Simulation summary

When UO2(SO4) in P21/c is calculated with HSE06+D3, the calculated band gap is 4.35 eV.
When Mg2PbP2 in P-3m1 is calculated with DD-r2SCANH with spin-orbit coupling, the calculated band gap is 0.86 eV.
We ran GGA-PBEsol on ReO3-type aluminium fluoride (-1.5% uniaxial strain along [001]) and found that its static dielectric constant is 4.7. In the lab, unstrained AlF3 (R-3c) shows a static permittivity of 6.
When intermetallic YbGaAl in P6₃mc is calculated with phonons alone in r2SCAN, at 300 K, the mean free path of electrons at 300 K in r2SCAN is 24.2 nm.